Calculated properties

Rb3K3MgBr8 [R-3m] was studied in r²SCAN+rVV10, where its occupation n_4p per Rb atom equals 6.0, its Rb 4p-band center vs. VBM (occupied states) equals -8.84 eV, its occupation n_3p per K atom equals 6.0, its K 3p-band center vs. VBM (occupied states) equals -11.55 eV, its occupation n_4p per Br atom equals 5.8 and its Br 4p-band center vs. VBM (occupied states) equals -0.65 eV.
CoMgF6 [#163] was studied in r²SCAN+U, where its occupation n_3d per Co atom equals 6.6, its Co 3d-band center vs. VBM (occupied states) equals -3.63 eV, its occupation n_2p per F atom equals 5.6 and its F 2p-band center vs. VBM (occupied states) equals -2.21 eV.
BaMo2O3(PO4)(P2O7) [Cc] was studied in r²SCAN+U, where its occupation n_2p per O atom equals 4.9 and its O 2p-band center vs. VBM (occupied states) equals -3.90 eV.
Within r2SCAN meta-GGA, InPtMg2Ba [#107] is found to have an occupation n_5p per In atom of 3.0 and an occupied In 5p band center relative to the Fermi level of -1.77 eV.
Within r2SCAN meta-GGA, RhFe5Hf6 [#71] is found to have an occupation n_5d per Hf atom of 3.1, an occupied Hf 5d band center relative to the Fermi level of -2.45 eV, an occupation n_3d per Fe atom of 6.9, an occupied Fe 3d band center relative to the Fermi level of -1.61 eV, an occupation n_4d per Rh atom of 8.2 and an occupied Rh 4d band center relative to the Fermi level of -3.47 eV.
AlPd6Zr [#123] was studied in r2SCAN meta-GGA, where its occupation n_4d per Zr atom equals 2.8, its occupied Zr 4d band center relative to the Fermi level equals -3.03 eV, its occupation n_4d per Pd atom equals 9.3, its occupied Pd 4d band center relative to the Fermi level equals -2.94 eV, its occupation n_3p per Al atom equals 1.9 and its occupied Al 3p band center relative to the Fermi level equals -3.99 eV.
Within r2SCAN meta-GGA, ZnCuSb2 [#164] is found to have an occupation n_5p per Sb atom of 3.7 and an occupied Sb 5p band center relative to the Fermi level of -3.37 eV.
Within r²SCAN+rVV10, C16H10N4O8Zn2 [#14] is found to have an occupation n_2p per N atom of 3.7, a N 2p-band center vs. VBM (occupied states) of -6.05 eV, an occupation n_1s per H atom of 0.6 and a H 1s-band center vs. VBM (occupied states) of -7.31 eV.
Within r2SCAN meta-GGA, InZr3S [#12] is found to have an occupation n_4d per Zr atom of 3.1, an occupied Zr 4d band center relative to the Fermi level of -1.89 eV, an occupation n_5s per In atom of 1.1, an occupied In 5s band center relative to the Fermi level of -6.11 eV, an occupation n_5p per In atom of 2.4 and an occupied In 5p band center relative to the Fermi level of -2.38 eV.
Within r²SCAN+rVV10, C10H10Br6N2O2U [#2] is found to have an occupation n_2p per N atom of 3.5, a N 2p-band center vs. VBM (occupied states) of -6.98 eV, an occupation n_1s per H atom of 0.6, a H 1s-band center vs. VBM (occupied states) of -6.33 eV, an occupation n_6d per U atom of 1.9 and a U 6d-band center vs. VBM (occupied states) of -2.57 eV.
Mg3Tl2Cl8 [#12] was studied in r²SCAN+rVV10, where its occupation n_6s per Tl atom equals 2.0, its Tl 6s-band center vs. VBM (occupied states) equals -2.85 eV, its occupation n_6p per Tl atom equals 0.7, its occupation n_3p per Cl atom equals 5.7 and its Cl 3p-band center vs. VBM (occupied states) equals -2.02 eV.
C3H10NO5P [#14] was studied in r²SCAN+rVV10, where its occupation n_2p per C atom equals 2.6, its C 2p-band center vs. VBM (occupied states) equals -4.80 eV, its occupation n_1s per H atom equals 0.6, its H 1s-band center vs. VBM (occupied states) equals -5.51 eV, its occupation n_3p per P atom equals 1.7 and its P 3p-band center vs. VBM (occupied states) equals -4.64 eV.
Pd4SrSbAs2 [#123] was studied in r2SCAN meta-GGA, where its occupation n_4s per As atom equals 1.7, its occupied As 4s band center relative to the Fermi level equals -11.64 eV, its occupation n_4p per As atom equals 3.8 and its occupied As 4p band center relative to the Fermi level equals -3.85 eV.
Within r2SCAN meta-GGA, Sr3Pd8Bi [R3m] is found to have an occupation n_4d per Pd atom of 9.5, an occupied Pd 4d band center relative to the Fermi level of -2.55 eV, an occupation n_6s per Bi atom of 1.8, an occupied Bi 6s band center relative to the Fermi level of -11.10 eV, an occupation n_6p per Bi atom of 3.3 and an occupied Bi 6p band center relative to the Fermi level of -3.28 eV.
Within r2SCAN meta-GGA, CoRhTe4 [P21/c] is found to have an occupation n_5p per Te atom of 4.1 and an occupied Te 5p band center relative to the Fermi level of -4.05 eV.
K2Li2TiS4 [P42/mcm] was studied in r2SCAN meta-GGA, where its occupation n_3p per K atom equals 6.0, its K 3p-band center vs. VBM (occupied states) equals -13.40 eV, its occupation n_3d per Ti atom equals 2.7, its occupation n_3p per S atom equals 5.0 and its S 3p-band center vs. VBM (occupied states) equals -1.71 eV.
Within r2SCAN meta-GGA, Na3YP2O8 [#12] is found to have an occupation n_4d per Y atom of 1.1, an Y 4d-band center vs. VBM (occupied states) of -3.44 eV, an occupation n_3p per P atom of 1.1, a P 3p-band center vs. VBM (occupied states) of -4.78 eV, an occupation n_2p per O atom of 5.1 and an O 2p-band center vs. VBM (occupied states) of -2.45 eV.
Within r2SCAN meta-GGA, AgRh2Ba5 [#140] is found to have an occupation n_5p per Ba atom of 6.0, an occupied Ba 5p band center relative to the Fermi level of -14.05 eV, an occupation n_4d per Rh atom of 9.0, an occupied Rh 4d band center relative to the Fermi level of -1.66 eV, an occupation n_4d per Ag atom of 9.9 and an occupied Ag 4d band center relative to the Fermi level of -4.75 eV.
Al4ZnNi2La [#71] was studied in r2SCAN meta-GGA, where its occupation n_3d per Zn atom equals 9.9, its occupied Zn 3d band center relative to the Fermi level equals -7.40 eV, its occupation n_3p per Al atom equals 2.4 and its occupied Al 3p band center relative to the Fermi level equals -3.23 eV.
Within r²SCAN+U, CrLi4GeO6 [#5] is found to have an occupation n_3d per Cr atom of 3.9, a Cr 3d-band center vs. VBM (occupied states) of -3.08 eV, an occupation n_4s per Ge atom of 0.6, a Ge 4s-band center vs. VBM (occupied states) of -7.66 eV, an occupation n_4p per Ge atom of 0.9 and a Ge 4p-band center vs. VBM (occupied states) of -5.04 eV.
Al2IrNiFe2Mn2 [#115] was studied in r2SCAN meta-GGA, where its occupation n_5d per Ir atom equals 8.2, its occupied Ir 5d band center relative to the Fermi level equals -3.33 eV, its occupation n_3p per Al atom equals 2.6 and its occupied Al 3p band center relative to the Fermi level equals -3.73 eV.
CaCs2F4 [#139] was studied in r2SCAN meta-GGA, where its occupation n_5p per Cs atom equals 5.9, its Cs 5p-band center vs. VBM (occupied states) equals -4.85 eV, its occupation n_2p per F atom equals 5.8 and its F 2p-band center vs. VBM (occupied states) equals -0.69 eV.
Within r²SCAN+rVV10, GaGe2Bi [#122] is found to have an occupation n_4p per Ge atom of 2.7, an occupied Ge 4p band center relative to the Fermi level of -3.21 eV, an occupation n_6s per Bi atom of 1.6, an occupied Bi 6s band center relative to the Fermi level of -11.56 eV, an occupation n_6p per Bi atom of 3.0 and an occupied Bi 6p band center relative to the Fermi level of -3.42 eV.
Within r²SCAN+rVV10, Bi3Ag4Ba2Sb [#115] is found to have an occupation n_5p per Ba atom of 6.0, an occupied Ba 5p band center relative to the Fermi level of -13.93 eV, an occupation n_4d per Ag atom of 9.8, an occupied Ag 4d band center relative to the Fermi level of -4.85 eV, an occupation n_6s per Bi atom of 1.8 and an occupied Bi 6s band center relative to the Fermi level of -10.99 eV.
Mg2AgCs2F7 [#139] was studied in r2SCAN meta-GGA, where its occupation n_5p per Cs atom equals 5.9, its Cs 5p-band center vs. VBM (occupied states) equals -6.19 eV, its occupation n_4d per Ag atom equals 10, its Ag 4d-band center vs. VBM (occupied states) equals -0.23 eV, its occupation n_2p per F atom equals 5.8 and its F 2p-band center vs. VBM (occupied states) equals -2.53 eV.
Within r2SCAN meta-GGA, Zr6NbAu [I4/mmm] is found to have an occupation n_4d per Zr atom of 3.1, an occupied Zr 4d band center relative to the Fermi level of -1.30 eV, an occupation n_4d per Nb atom of 4.5, an occupied Nb 4d band center relative to the Fermi level of -1.15 eV, an occupation n_5d per Au atom of 9.5 and an occupied Au 5d band center relative to the Fermi level of -5.28 eV.
Within r²SCAN+U, WLiF6 [#2] is found to have an occupation n_5d per W atom of 2.9, a W 5d-band center vs. VBM (occupied states) of -5.87 eV, an occupation n_2p per F atom of 5.5 and a F 2p-band center vs. VBM (occupied states) of -5.17 eV.
Within r²SCAN+rVV10, TiAu3Te4 [#215] is found to have an occupation n_5p per Te atom of 4.4 and an occupied Te 5p band center relative to the Fermi level of -2.92 eV.
Within r2SCAN meta-GGA, SnGa [#63] is found to have an occupation n_4s per Ga atom of 1.2, an occupied Ga 4s band center relative to the Fermi level of -5.61 eV, an occupation n_4p per Ga atom of 1.8, an occupied Ga 4p band center relative to the Fermi level of -4.20 eV, an occupation n_5s per Sn atom of 1.5 and an occupied Sn 5s band center relative to the Fermi level of -6.90 eV.
Within r²SCAN+rVV10, GaIn4S6 [#9] is found to have an occupation n_3p per S atom of 4.6 and an occupied S 3p band center relative to the Fermi level of -3.88 eV.
cubic VSrO3 [#221] was studied in r²SCAN+U, where its occupation n_3d per V atom equals 3.0, its occupied V 3d band center relative to the Fermi level equals -4.35 eV, its occupation n_2p per O atom equals 5.0 and its occupied O 2p band center relative to the Fermi level equals -4.38 eV.
Within r2SCAN meta-GGA, Fe4LaB4 [#86] is found to have an occupation n_5d per La atom of 2.2, an occupied La 5d band center relative to the Fermi level of -3.71 eV, an occupation n_4f per La atom of 0.2, an occupied La 4f band center relative to the Fermi level of -2.55 eV, an occupation n_3d per Fe atom of 6.7 and an occupied Fe 3d band center relative to the Fermi level of -2.79 eV.